Calculated properties

paraelectric LiTaO3
functional: DFT (r2SCAN)
remark: has imaginary modes; without LO-TO splitting
top zone-centre optical mode: 917 cm^-1